tetragonal Cr1 Cu3 Pt12 (P4/mmm, no. 123) by r2SCAN -> total magnetic moment per atom 0.00 μB/atom
orthorhombic Pt5 Tl1 (Cmmm, no. 65) by HISS -> computed energy gap 0.00 eV
cubic Lu2O3(110)/cubic Cu3NbSe4(110) interface by r2SCAN+rVV10 -> ideal work of separation (W_sep) 0.921 J/m², smallest cross-interface atomic separation 1.85 Å, interfacial dipole shift -1.04 eV
Ga2O3(010) (β-gallia structure) with an Ir(111) overlayer by r2SCAN+rVV10 with HSE06 band edges -> barrier height ΦBn 1.39 eV [expt.: Ir on Ga2O3 (β): Schottky barrier for electrons = 1.29 eV (n-type, e-beam evaporated contact, ideality factor 1.45, I-V)]
Pnma SrCO3(001) on F-43m GaAs(110) by r2SCAN+rVV10 -> ideal work of separation (W_sep) 0.526 J/m², smallest cross-interface atomic separation 1.98 Å, interfacial dipole shift -2.05 eV
monoclinic ordered Cs1.5Li0.5PaSe3 (C2/m, no. 12) by r2SCAN+rVV10 shifted to the HSE06 gap -> computed absorption edge offset above Eg 0.07 eV, lowest photon energy with direct absorption coefficient α_dir ≥ 10 μm⁻¹ 4.28 eV, direct absorption coefficient at 589 nm 0.00 per μm, η_max of an ideal 0.5 μm thick solar cell (direct transitions only) 12.1 %
Pd5Al (Cmmm) by PBEsol -> V/N 14.3 Å³/atom
rhombohedral Cs3 O6 Rh2 (R-3, no. 148) by r2SCAN -> Curie–Weiss θ 803 K
hexagonal Al2 C1 Ti6 (P-62m, no. 189) by PBEsol -> computed energy gap 0.00 eV
tetragonal F1 Gd4 Na5 O16 Si4 (I-4, no. 82) by r2SCAN and HSE06 -> k²_max (thickness-shear mode) 0.6 %, maximum e31,f 0.30 C/m², (e31,f²/ε)_max 0.74 GPa
tetragonal Ru4 Zn1 Zr3 (P4/mmm, no. 123) by r2SCAN -> spectral position of the reflectivity minimum 500 nm, reflectivity at the dip wavelength 48 %
ScPdZn (P-62m) by r2SCAN -> elastic shear modulus 24 GPa, Young's modulus E 66 GPa
Na4BaSr3As4 (P-43m) by r2SCAN -> mean electronic dielectric constant ε∞ 5.807, direction-averaged n(0) 2.410, ne − no 0.000
mohite (dicopper tin trisulfide) by r2SCAN -> computed energy gap 0.00 eV
Mg4CdS5 (I-4m2), Cd vacancy, in the growth that favours it most by r2SCAN with HSE06 band edges -> energy of formation for net charge -2 with the electron chemical potential at the VBM 6.04 eV
Ag2BeSnTe4 (I-42m) by r2SCAN + spin-orbit coupling (remark: The undoped crystal's own electrons and holes change the coefficient by 10 μV/K or more up to 10²⁰ per cm³ at 300 K, up to 10²⁰ at 600 K and up to 10²¹ at 900 K, and the second set's often at heavier doping and lower temperature too. Those values, of which some even have their sign reversed, hang on the overlap, and on giving electrons and holes the same relaxation time. r2SCAN can close a real gap) -> σ/τ (undoped, 300 K) 8.5 ×10¹⁸ per Ω m s, σ/τ (undoped, 600 K) 12 ×10¹⁸ per Ω m s, σ/τ (undoped, 900 K) 16 ×10¹⁸ per Ω m s